LiCu3 (P4/mmm) | PBEsol | total magnetic moment: 0.00 μB/formula unit
Li2MgAl (F-43m) | r²SCAN | magnetic moment: 0.00 μB/formula unit
GdMoO4 (I41/amd) | r²SCAN (remark: other calculations of this phase find no net moment) | total magnetic moment: 8.00 μB/formula unit
Bi2PuO4Cl (P4/mmm) | r²SCAN | total spin moment: 4.78 μB/formula unit
ScMnGe (P4/nmm) | HSE06 (remark: other calculations of this phase find no net moment) | net magnetic moment: 3.86 μB/formula unit
Hf3Nb4Pt (P4mm) | r²SCAN (remark: the magnetic order is undecided) | net moment: 0.00 μB per formula unit
Nb6WBi (Pm-3) | r²SCAN | net magnetic moment: 0.00 μB per formula unit
LiCuO (I4/mmm) | HSE06 | net magnetic moment per formula unit: 0.00 μB